First-principles data

Compound & Symmetry & Method & Electrons per atom (filled shells, Co 3d) & Band centre from the valence band top (filled shells, Co 3d) [eV] & Electrons per atom (filled shells, Mn 3d) & Band centre from the valence band top (filled shells, Mn 3d) [eV] & Electrons per atom (filled shells, O 2p) & Band centre from the valence band top (filled shells, O 2p) [eV] \\
\hline
Co$_{2}$MgMn$_{4}$O$_{12}$ & C2 & r2SCAN+U+rVV10 & 7.2 & -2.15 & 4.8 & -4.15 & 4.9 & -3.34 \\